r2SCAN run on La2PbS4 [I-42d, #122] finished: conventional cell volume = 685.2 Å³, number of atoms in the cell = 28
r2SCAN run on Pt2Pa3P3 [R3m, #160] finished: unit cell volume (hexagonal axes) = 477.4 Å³, number of formula units Z = 3
rVV10 run on C9H6FNO3S [P-1, #2] finished: unit-cell volume = 438.6 Å³, number of atoms in the cell = 42
r2SCAN run on Y2RuPd [Fm-3m] finished: unit cell volume (Z = 4) = 325.8 Å³
SevenNet-l3i5 (machine-learned potential) run on Ba3CaS4 [Cmmm] finished: unit-cell volume = 498.2 Å³, number of formula units Z = 2
PBEsol run on Sr3GaO [Pm-3m] finished: unit-cell volume (Z = 1) = 130.2 Å³, volume per atom = 26.04 Å³
r2SCAN run on Zn11SiSb9As [P1, #1] finished: unit-cell volume = 512.4 Å³, number of formula units Z = 1, volume per atom = 23.29 Å³
PBE run on Pt2DySb [Pnma, #62] finished: volume of the conventional unit cell (Z = 4) = 333.6 Å³
PBEsol run on InBSb2 [P-4m2] finished: cell volume = 101.7 Å³, number of atoms in the cell = 4, volume per atom = 25.42 Å³
PBEsol run on Li2RaSiS4 [I-42m] finished: unit-cell volume = 355.0 Å³, number of formula units Z = 2
vdW-DF3-opt2 run on MoWS4 [Pm, #6] finished: unit cell volume = 106.7 Å³, number of formula units Z = 1
r2SCAN run on RuW2C [P-3m1, #164] finished: volume of the unit cell (Z = 1) = 50.56 Å³
PET-OMat-S (machine-learned potential) run on UAsTe [I4/mmm, #139] finished: unit-cell volume (12 atoms) = 298.4 Å³
PBE+D3 run on ilmenite TiNiO3 (remark: D3 may have made this false) finished: cell volume V (hexagonal axes) = 300.9 Å³, number of atoms in the cell = 30
PBEsol run on PtTiGe [P4/nmm, #129] finished: volume of the conventional unit cell (6 atoms) = 109.2 Å³, volume per atom = 18.19 Å³
r2SCAN run on BeWSi [Cmcm, #63] finished: unit-cell volume = 277.9 Å³, number of atoms in the cell = 24
PET-MAD-S 1.6+D3(BJ) (machine-learned potential) run on Al2S3 [R-3, #148] finished: volume of the unit cell (hexagonal axes, Z = 6) = 522.9 Å³
MACE-MPA-0 (machine-learned potential) run on GaIn4As5 [Cm] finished: volume of the conventional unit cell = 570.5 Å³, number of atoms in the cell = 20
PBEsol run on Zn4FeMn [Immm, #71] finished: unit cell volume = 154.9 Å³, number of formula units Z = 2
SevenNet-0 (machine-learned potential) run on GaPO4 [I-4, #82] finished: volume of the unit cell = 188.8 Å³, number of atoms in the cell = 12
r2SCAN run on AlIn2P3 [Imm2, #44] finished: unit cell volume = 285.5 Å³, number of atoms in the cell = 12
r2SCAN run on Ba2ZnAs2 [Ibam] finished: unit cell volume (20 atoms) = 614.8 Å³
GAM run on Cu3ZnAl2 [P4/mmm] finished: conventional cell volume = 80.67 Å³, number of formula units Z = 1
r2SCAN run on NaCl-type GdN finished: volume of the conventional unit cell = 123.0 Å³, number of formula units Z = 4